PBE+U predicts that CrVOF5 (P1) (remark: another spin order may be lower) has a magnetic moment of 1.34 μB per formula unit.
r²SCAN predicts that BeB2N2 (R-3m) has a magnetic moment of 0.00 μB per formula unit.
LDA predicts that Rh2CoNiTi3Al (Amm2) (remark: doubtful) has a magnetic moment of 0.34 μB per formula unit.
HSE06+D3 predicts that CeOBr2 (P63/mmc) has a magnetic moment per formula unit of 0.00 μB.
r²SCAN gives beta-thorium diarsenide a total spin moment of 0.00 μB per formula unit.
LDA gives HfTiCrIr (I4/mmm) (remark: another spin order may be lower) a net magnetic moment of 0.57 μB per formula unit.
r²SCAN gives Ca2HfSe4 (Fd-3m) a magnetic moment per formula unit of 0.00 μB.
r2SCAN+rVV10 predicts that KLaBe4N4 (P4/nbm) has a magnetic moment of 0.00 μB/formula unit.
r²SCAN predicts that VRu3 (P63/mmc) has a magnetic moment of 0.31 μB per formula unit.
r²SCAN gives BiGaCl4 (P-4) a magnetic moment of 0.00 μB per formula unit.
r²SCAN predicts that Fe2CoPd (Pmmm) (remark: another spin order may be lower) has a total magnetic moment of 8.04 μB per formula unit.
r²SCAN gives LaCu3O6 (R-3m) a total magnetic moment of 0.00 μB per formula unit.
r²SCAN predicts that KTeF5 (potassium pentafluorotellurate) (Pbcm) has a net magnetic moment of 0.00 μB/formula unit.
r²SCAN predicts that zircon-type erbium orthovanadate (remark: 4f moments left out) has a magnetic moment per formula unit of 0.00 μB.
r²SCAN gives K5Ba5Cu12Te20 (P4mm) a total magnetic moment of 0.00 μB/formula unit.
r²SCAN predicts that CaHoCd4 (Immm) (remark: 4f moments left out) has a magnetic moment of 0.00 μB/formula unit.
r2SCAN+rVV10 gives InSb3O6 (P21/c) a total magnetic moment of 0.00 μB per formula unit.
r2SCAN+U gives SrFeF6 (C2/m) a magnetic moment per formula unit of 4.0 μB.
r²SCAN gives Ca2Cu(Te2O4F2)(TeO3)2 (P-1) a magnetic moment of 0.00 μB/formula unit.
r²SCAN predicts that Cr6AlSi2B6 (Cmmm) (remark: the magnetic order is undecided) has a total magnetic moment of 0.00 μB per formula unit.
r2SCAN+U gives CoPdRh2O6 (Cmmm) a total spin moment per formula unit of 1.35 μB.
r²SCAN predicts that Fe5Pt6Ge (Immm) has a total magnetic moment per formula unit of 17.77 μB.
r²SCAN gives NaSbO2 (sodium antimonite) (C2/c) a total spin moment of 0.00 μB/formula unit.
r²SCAN gives Cu3Sb2Te3 (Pmmn) a magnetic moment of 0.00 μB/formula unit.